Computed values

Cs4SnWCl12 (P4/mmm) by PET-MAD-S 1.6 (machine-learned potential) -> cell volume 554.2 Å³, number of formula units Z 1
SiZr3O8 (R-3m) by SevenNet-0 (machine-learned potential) -> cell volume (hexagonal axes) 381.3 Å³, number of atoms in the cell 36
Na(NO3)2(O2) (P-1) by r2SCAN+rVV10 -> cell volume 135.8 Å³, number of atoms in the cell 11
SrSc2InGe (I4mm) by r2SCAN -> cell volume (10 atoms) 268.3 Å³
WAl5 (P6_322) by PET-OMat-S (machine-learned potential) -> cell volume 184.8 Å³, number of atoms in the cell 12
NaAl(SO4)2 (C2/m) by r2SCAN -> cell volume (Z = 2) 277.0 Å³, volume per atom 11.54 Å³
Mg6SSe5 (R3) by r2SCAN+D3(BJ) -> cell volume (hexagonal axes, 36 atoms) 908.4 Å³
CsLiI2 (Immm) by PBEsol -> cell volume 654.0 Å³, number of atoms in the cell 16, volume per atom 40.88 Å³
LiNbWO6 (R3) by r2SCANh -> cell volume (hexagonal axes) 337.8 Å³, number of atoms in the cell 27
Ni2AgAl3 (Cmmm) by PBEsol -> cell volume 156.8 Å³, number of atoms in the cell 12
NaMgSb (P4/nmm) by HSE06 -> cell volume (6 atoms) 165.1 Å³, volume per atom 27.51 Å³
HgAs2O6 (P-31m) by PBE -> cell volume (Z = 1) 109.8 Å³
MgAuSb (P6_3mc) by r2SCAN -> cell volume (Z = 2) 136.2 Å³, volume per atom 22.70 Å³
SiPb (P6_3mc) by PBE -> cell volume (Z = 2) 123.8 Å³
Mg4CuGa (I422) by PET-OMat-S (machine-learned potential) -> cell volume (Z = 2) 230.8 Å³
PbZnSeTe (P3m1) by SevenNet-l3i5 (machine-learned potential) -> cell volume 132.7 Å³, number of formula units Z 1